Computed values

* 2H-tungsten(IV) selenide: r²SCAN+rVV10 conventional cell volume (6 atoms) 124.6 Å³
* EuSe2 (europium diselenide) (space group I4/mcm, #140): vdW-DF3-opt2 cell volume V (12 atoms) 301.6 Å³, volume per atom 25.13 Å³